compound, space group, theory, result
disodium carbonate (Na2CO3), #12, r2SCAN, unit cell volume 269.5 Å³; number of formula units Z 4; volume per atom 11.23 Å³
Hg2Mg2SSeTe2, #38, Hartree-Fock+SOC, unit cell volume 508.3 Å³; number of atoms in the cell 16
O6Sr2TiW, #12, SevenNet-l3i5 (machine-learned potential), unit cell volume (20 atoms) 259.0 Å³
W7Mo, R-3m, revTPSS, unit cell volume (hexagonal axes) 750.2 Å³; number of formula units Z 6
tetragonal yttrium(III) phosphate, -, r2SCAN+rVV10, unit cell volume 284.6 Å³; number of formula units Z 4
F6NNbO2, #12, BEEF-vdW, unit cell volume (Z = 2) 303.9 Å³
tetrataenite (FeNi), -, PBEsol, unit cell volume (Z = 1) 21.51 Å³
GeO4Si, #152, r2SCAN, unit cell volume 234.7 Å³; number of formula units Z 3
NaZnAs, P4/nmm, PBE, unit cell volume 125.2 Å³; number of formula units Z 2
Hg3Pb2SeTe4, #71, PBEsol, unit cell volume 573.9 Å³; number of formula units Z 2
CGeSc4Si, #63, r2SCAN, unit cell volume 528.4 Å³; number of formula units Z 4
AgBi2Te4, #12, r2SCAN, unit cell volume 2757 Å³; number of formula units Z 12
Fe3O9ScSr2, #164, CHGNet 0.3.0 (machine-learned potential), unit cell volume (15 atoms) 175.5 Å³
Ge2Mg3N8Si2Zn, #1, LDA, unit cell volume 173.4 Å³; number of formula units Z 1; volume per atom 10.84 Å³
Mn2FeIr, P4/mmm, r2SCAN, unit cell volume 52.96 Å³; number of formula units Z 1
Se5Sn, #12, HSE06, unit cell volume 330.8 Å³; number of atoms in the cell 12; volume per atom 27.57 Å³